PrPdSn(0001) surface (space group No. 189), outermost layer Pd2Sn3, subsurface Pr3Pd and, on the other side, outermost layer Pr3Pd, subsurface Pd2Sn3 | r²SCAN | γ_avg: 1.37 J/m² | mean tensile surface stress τ (in-plane average): 1.1 N/m
Mo5Al22 (space group Fdd2), (100) surface, ending in Al over MoAl | r²SCAN | E_surf: 1.94 J/m²
CoPt2Cu3 (space group No. 47) | HSE | magnetic moment per atom: 0.44 μB/atom
CaThH4 (space group No. 123) | r²SCAN | unscreened Drude ħω_p: 3.73 eV | minimum Drude plasma frequency over polarization directions: 3.19 eV | lowest volume plasmon energy E_p: 2.03 eV | transparency bandwidth above the plasmon resonance: 0.00 eV | −ε_1/ε_2 at 633 nm: 0.19 | solar absorptance at zero transmittance: 51 %